Crystal & Symmetry & Functional & Remark & Result \\
\hline
tetragonal NbMoV8Si6 & I-42m, No. 121 & PBEsol & - & volume of the conventional unit cell 422.8 Å³; number of atoms in the cell 32 \\
trigonal EuH2B2O5 & P31m, No. 157 & r2SCAN & - & volume of the conventional unit cell (10 atoms) 81.90 Å³ \\
monoclinic Ti3Ta2NbC6 & P2/m, No. 10 & r2SCAN & - & volume of the conventional unit cell 128.4 Å³; number of atoms in the cell 12 \\
TaGa2Si & I4/mmm & r2SCAN & - & volume of the conventional unit cell (Z = 2) 122.6 Å³ \\
rhombohedral SnSi7C3Ge5 & R3m, No. 160 & HSE06 & - & volume of the conventional unit cell (hexagonal axes, Z = 3) 849.3 Å³ \\
monoclinic Ba5In2Sn5 & C2/m, No. 12 & r2SCAN & - & volume of the conventional unit cell (24 atoms) 878.4 Å³; volume per atom 36.60 Å³ \\
tetragonal IrO2 & P4_2/mnm, No. 136 & OFR2 & - & volume of the conventional unit cell (6 atoms) 64.17 Å³ \\
LaHI2 & P63/mmc & r2SCAN+rVV10 & - & volume of the conventional unit cell (Z = 2) 240.2 Å³; volume per atom 30.03 Å³ \\
tetragonal Ni2PtAu & P4/nmm, No. 129 & r2SCAN & - & volume of the conventional unit cell 108.6 Å³; number of atoms in the cell 8 \\
monoclinic CaMn2O4 & P2_1/m, No. 11 & r2SCAN+U & - & volume of the conventional unit cell 346.6 Å³; number of atoms in the cell 28 \\
NiTa2O6 & Pbcn & r2SCANh & - & volume of the conventional unit cell (Z = 4) 398.5 Å³ \\
tetragonal Y2Ge2O7 & - & r2SCAN+rVV10 & - & volume of the conventional unit cell (44 atoms) 571.6 Å³ \\
TaMn2 & P63/mmc & BLYP & - & volume of the conventional unit cell (Z = 4) 164.2 Å³; volume per atom 13.68 Å³ \\
Pb3SnTe4 & P4/mmm & GFN1-xTB (tight binding) & - & volume of the conventional unit cell (8 atoms) 230.9 Å³ \\
orthorhombic CClN & Pmmn, No. 59 & HSE06+D3 & - & volume of the conventional unit cell (6 atoms) 129.0 Å³ \\
tetragonal CrMn2Pt & P4/mmm, No. 123 & TM & doubtful & volume of the conventional unit cell 53.83 Å³; number of atoms in the cell 4 \\
monoclinic Pb4Te4SeS & P2/m, No. 10 & rVV10 & - & volume of the conventional unit cell 328.3 Å³; number of atoms in the cell 10 \\
orthorhombic BiSc6Se4 & Cmcm, No. 63 & r2SCAN & - & volume of the conventional unit cell (Z = 4) 955.7 Å³ \\
triclinic RuCuGe24Si32P6 & P1, No. 1 & r2SCANh & - & volume of the conventional unit cell 1316 Å³; number of atoms in the cell 64; volume per atom 20.56 Å³ \\
Na2PtIBr5 & P1 & rVV10 & - & volume of the conventional unit cell 261.2 Å³; number of formula units Z 1; volume per atom 29.02 Å³ \\
trigonal NiPd3In2 & P-3m1, No. 164 & PBEsol & - & volume of the conventional unit cell 93.46 Å³; number of formula units Z 1 \\
orthorhombic CsCrI3 & Pnnm, No. 58 & r2SCAN+rVV10 & - & volume of the conventional unit cell (Z = 4) 773.0 Å³ \\
tetragonal Ta3Pd2Zn & P4mm, No. 99 & r2SCAN & - & volume of the conventional unit cell 96.21 Å³; number of atoms in the cell 6 \\
orthorhombic NiCoTe3 & Cmc2_1, No. 36 & r2SCAN+rVV10 & - & volume of the conventional unit cell (20 atoms) 407.8 Å³; volume per atom 20.39 Å³ \\
Ir2Bi2TeS & P21 & r2SCAN & - & volume of the conventional unit cell 261.9 Å³; number of atoms in the cell 12 \\
PbCuOF & P4/nmm & PBE & - & volume of the conventional unit cell 118.1 Å³; number of atoms in the cell 8 \\
monoclinic Ba4Zn2AsP3 & Cm, No. 8 & PET-MAD-S 1.6+D3(BJ) (machine-learned potential) & - & volume of the conventional unit cell 564.9 Å³; number of atoms in the cell 20 \\
rock-salt CaS & Fm-3m & PBEsol & - & volume of the conventional unit cell 178.8 Å³; number of formula units Z 4 \\
hexagonal Mn3Fe3Sb2P & P-6, No. 174 & PBEsol & doubtful: it relaxed to a cell whose proportions differ from the given one's by over 8% & volume of the conventional unit cell (9 atoms) 124.1 Å³; volume per atom 13.78 Å³ \\
Ni2AuIn2 & P3m1 & PET-OMat-S (machine-learned potential) & - & volume of the conventional unit cell 87.15 Å³; number of atoms in the cell 5 \\
LaGdH2I4 & C2/m & PET-OMat-S+D3(BJ) (machine-learned potential) & - & volume of the conventional unit cell (32 atoms) 880.0 Å³ \\
rhombohedral BaCu6HgIn6O14 & R-3, No. 148 & HSE06 & - & volume of the conventional unit cell (hexagonal axes) 1233 Å³; number of formula units Z 3 \\